AM05 gives intermetallic ZrTi2MoZn2 (Cmmm, orthorhombic) a D(E) averaged from about 0.4 eV below to about 0.4 eV above EF of 0.809 states/eV per atom and an energy of mixing ΔE_mix (reference states: Ti3MoZn2 and Zr3MoZn2, both in space group Cmmm) of 38.13 meV per atom.